DFT results

Crystal  Symmetry  Case  Method  Lowest static mode wavenumber in the superlattice at 300 K from SCPH using an r2SCAN-corrected machine-learned force field [cm^-1]  SCPH static frequency of the lowest cell-doubling phonon at 300 K with an r2SCAN-corrected MLIP [cm^-1]  Static SCPH frequency of the lowest zone-center optical mode at 300 K using an r2SCAN-corrected MLIP [cm^-1]  Static ω of the lowest optical phonon at Γ (if polar, T = 300 K, SCPH, r²SCAN-corrected ML potential) [cm^-1]  Anharmonicity measure σ at 300 K from SCPH with an r2SCAN-corrected potential  SCPH volume V at T = 300 K with an interatomic potential corrected to the r2SCAN level [Å³ per atom]
CsTaO2F2  P4/mmm  temperature: 300  self-consistent phonons (a learned potential corrected by r2SCAN, on DFT's structure as the potential relaxed it when warm)  -22  -22  55  55  0.36  17.12